First-principles data

Cu8Co (I4/mmm) was studied in PBEsol+DMFT, where its electronic heat capacity coefficient γ equals 48.303 mJ/(mol K²).
Within r2SCAN+rVV10, Ba2CuAs2 (C2/m) is found to have an energy above hull of 28 meV/atom, a cohesive energy of 3.98 eV/atom, a states at Fermi level of 0.012 per eV per atom, an unenhanced Sommerfeld coefficient of 0.15 mJ/(mol K²) and a density of 5.84 g/cm³.
Within r²SCAN, Zn5Sc4Ca (P4/mmm) is found to have an energy above hull of 11 meV/atom, a cohesive energy of 2.92 eV/atom, a states at Fermi level of 0.69 per eV per atom, an unenhanced Sommerfeld coefficient of 16.2 mJ/(mol K²) and a density of 4.67 g/cm³.
SnPtS (Pca21) was studied in r²SCAN, where its isochoric heat capacity (50 K) equals 18.9 J/(mol K), its isochoric heat capacity (100 K) equals 43.2 J/(mol K), its isochoric heat capacity (200 K) equals 63.3 J/(mol K), its isochoric heat capacity (298 K) equals 69.0 J/(mol K), its isochoric heat capacity (600 K) equals 73.2 J/(mol K) and its isochoric heat capacity (1000 K) equals 74.4 J/(mol K).
BiIn5 (R32) was studied in r²SCAN, where its cohesive energy equals 2.34 eV/atom, its states at Fermi level equals 0.46 per eV per atom, its unenhanced Sommerfeld coefficient equals 6.54 mJ/(mol K²), its density equals 7.80 g/cm³ and its formation energy with spin-orbit coupling equals 0.034 eV/atom.
RhRuVGe (I-4m2) was studied in r²SCAN, where its energy above hull equals 51 meV/atom, its cohesive energy equals 5.50 eV/atom, its states at Fermi level equals 0.56 per eV per atom, its unenhanced Sommerfeld coefficient equals 5.28 mJ/(mol K²) and its density equals 10.02 g/cm³.
1:2 ordered perovskite barium cobalt tantalate (Ba3CoTa2O9) was studied in r2SCAN+U, where its vibrational entropy (50 K) equals 28 J/(mol K), its vibrational entropy (100 K) equals 102 J/(mol K), its vibrational entropy (200 K) equals 246 J/(mol K), its vibrational entropy (298 K) equals 358 J/(mol K), its vibrational entropy (600 K) equals 591 J/(mol K) and its vibrational entropy (1000 K) equals 776 J/(mol K).
Within PBEsol+DMFT at 600 K with a fixed double counting, BeFe3Ti3Si2 (P-62m) (double counting: fixed, bands: pbesol, kelvin: 600) is found to have a magnetic ions' share of the states at the poorer edge of the gap by DMFT, taken as 0 if there is no gap or a wide band sets it of 0.00 % and an electronic heat capacity coefficient by DMFT of 15.3 mJ/(mol K²).
Within r²SCAN, FeLa3SiS7 (P63) is found to have an isochoric heat capacity (50 K) of 80 J/(mol K), an isochoric heat capacity (100 K) of 170 J/(mol K), an isochoric heat capacity (200 K) of 246 J/(mol K), an isochoric heat capacity (298 K) of 271 J/(mol K), an isochoric heat capacity (600 K) of 292 J/(mol K) and an isochoric heat capacity (1000 K) of 296 J/(mol K).
ordered Mg0.2Zn0.8Ni (P4/mmm) was studied in r²SCAN, where its energy above hull equals 24 meV/atom, its cohesive energy equals 3.30 eV/atom, its states at Fermi level equals 0.30 per eV per atom, its unenhanced Sommerfeld coefficient equals 1.40 mJ/(mol K²) and its density equals 8.04 g/cm³.
Within r²SCAN, Ru2Ac3O10 (C2/m) is found to have an energy above hull of 0.0 meV/atom, a cohesive energy of 5.90 eV/atom, a states at Fermi level of 0.25 per eV per atom, an unenhanced Sommerfeld coefficient of 8.7 mJ/(mol K²), a density of 8.23 g/cm³ and a formation energy with spin-orbit coupling of -2.455 eV/atom.
InCs2F6 (P63mc) was studied in r²SCAN, where its energy above hull equals 93 meV/atom, its cohesive energy equals 3.57 eV/atom, its states at Fermi level equals 1.12 per eV per atom, its unenhanced Sommerfeld coefficient equals 23.67 mJ/(mol K²) and its density equals 4.53 g/cm³.